First-principles data

The (100) face of TaNb$_{2}$C$_{3}$ (tantalum niobium carbide) in P4/nmm (9.4 Å thick film) was studied in r2SCAN+SOC, where its surface energy σ equals 3.22 J/m2.
The (0001) face of K$_{2}$IrF$_{6}$ (potassium hexafluoroiridate(IV)) in P$\bar{3}$m1 (top layer K, then 3 F) was studied in DFT (r2SCAN), where its surface energy σ equals 0.18 J/m2.
The (101) surface of CdRh2O4 in Pnma was studied in DFT (r2SCAN) (remark: may be polar), where its surface energy σ equals 1.81 J/m2.
The (10$\bar{1}$0) face of Li-Cu-Sn compound LiCu$_{2}$Sn in P6$_{3}$/mmc was studied in DFT-PBEsol, where its surface energy σ equals 1.00 J/m2.
The (110) surface of Rb2Pt3S4 in Fmmm (5.5 Å film) was studied in hybrid DFT (HSE06) (remark: doubtful: it includes the strain energy of another functional's geometry), where its surface energy σ equals 0.79 J/m2.
The (10$\bar{1}$) face of CoInTiS$_{3}$ (cobalt indium titanium sulfide) in P2$_{1}$/m (top layer In, then S) was studied in DFT (r2SCAN), where its surface energy σ equals 0.11 J/m2.
Within DFT (r2SCAN), the (131) surface of Zr3W2N8 in Cmce is found to have a surface energy σ of 1.33 J/m2.
Within DFT (r2SCAN), the (111) face of CsBaLa$_{32}$As$_{30}$ (cesium barium lanthanum arsenide) in P422 (remark: perhaps lowered by a distortion) is found to have a surface energy σ of 0.72 J/m2.
Within DFT (r2SCAN), the (001) surface of anglesite (PbSO4) in Pnma (ending in O over O and Pb) is found to have a surface energy σ of 0.34 J/m2.
Within DFT (r2SCAN), the (10$\bar{1}$1) face of RaSr$_{2}$O$_{3}$ (radium strontium oxide) in P$\bar{3}$m1 is found to have a surface energy σ of 0.60 J/m2.
The (10$\bar{1}$1) face of Sr$_{3}$BO$_{3}$P in P6$_{3}$/mmc (top layer half a layer of P, then Sr) was studied in DFT (r2SCAN), where its surface energy σ equals 1.04 J/m2.
Within r2SCAN+rVV10, the (101) face of Ga$_{3}$In$_{2}$Cu$_{3}$P$_{2}$S$_{6}$ in I$\bar{4}$2m is found to have a surface energy σ of 0.71 J/m2.
The (11$\bar{2}$0) face of Ga$_{2}$In$_{2}$AsSb$_{3}$ in P3m1 (8.8 Å thick film) was studied in r2SCAN+D3(BJ), where its surface energy σ equals 0.45 J/m2.
The (100) face of Zr-Al compound Zr$_{2}$Al$_{3}$ in Fdd2 (11.9 Å thick film) was studied in r2SCAN+rVV10 (remark: doubtful: it includes the strain energy of another functional's geometry), where its surface energy σ equals 2.05 J/m2.
The (001) face of Sr$_{3}$GeO in Pnma (7.1 Å thick film) was studied in hybrid DFT (HSE06) (remark: doubtful: it includes the strain energy of another functional's geometry), where its surface energy σ equals 0.56 J/m2.
The (210) surface of ZrCoGe in Pnma was studied in DFT (r2SCAN), where its surface energy σ equals 1.88 J/m2.
The (100) face of Ru$_{2}$TiGe (ruthenium titanium germanide) in Fm$\bar{3}$m was studied in DFT (r2SCAN), where its surface energy σ equals 2.85 J/m2.
Within DFT (r2SCAN), the (103) face of Ba-Ag-Sn compound BaAg$_{2}$Sn$_{2}$ in I4/mmm (top layer Ag, then Sn) is found to have a surface energy σ of 0.58 J/m2.
The (101) face of ZnMo$_{2}$O$_{4}$ (zinc molybdenum oxide) in Fd$\bar{3}$m was studied in r2SCAN+U (remark: may be polar), where its surface energy σ equals 1.68 J/m2.
Within DFT (r2SCAN), the (011) face of Ti$_{3}$Mo$_{2}$Si$_{3}$ (titanium molybdenum silicide) in Amm2 is found to have a surface energy σ of 2.30 J/m2.
Within DFT (r2SCAN), the (101) face of Zr$_{5}$Si$_{2}$Te in I4/mcm (top layer half a layer of Zr, then Zr and Si) is found to have a surface energy σ of 1.99 J/m2.
Within HISS, the (100) face of MgTl$_{2}$Cl$_{4}$ (magnesium thallium chloride) in C2/m (11.6 Å thick film) (remark: doubtful: it includes the strain energy of another functional's geometry) is found to have a surface energy σ of 0.09 J/m2.
Within r2SCAN+U, the (11$\bar{2}$0) face of ScMo$_{3}$O$_{8}$H in P6$_{3}$mc is found to have a surface energy σ of 1.44 J/m2.
Within DFT (r2SCAN), the (211) face of Mg$_{2}$Zr$_{5}$O$_{12}$ (magnesium zirconium oxide) in P$\bar{1}$ is found to have a surface energy σ of 1.11 J/m2.
Within DFT-PBEsol, the (121) face of CaMoO$_{3}$ (calcium molybdenum oxide) in Pnma is found to have a surface energy σ of 1.45 J/m2.
Within r2SCAN+rVV10, the (20$\bar{2}$5) face of Sr-Sn-Bi compound SrSn$_{2}$Bi in R$\bar{3}$m is found to have a surface energy σ of 0.56 J/m2.
The (221) face of Mo-Mn compound MoMn in Pm$\bar{3}$m was studied in DFT (r2SCAN), where its surface energy σ equals 2.42 J/m2.
Within r2SCAN+rVV10, the (112) face of Cs-Hg-Cd-Sn compound Cs$_{4}$HgCdSn$_{2}$ in P4$_{2}$/m (remark: may be polar) is found to have a surface energy σ of 0.36 J/m2.
Within r2SCAN+rVV10, the (111) face of In$_{6}$CdSb$_{4}$Se$_{4}$ in F$\bar{4}$3m is found to have a surface energy σ of 0.53 J/m2.
Within DFT (r2SCAN), the (021) face of Fe-Ni compound Fe$_{3}$Ni in Cmmm is found to have a surface energy σ of 2.57 J/m2.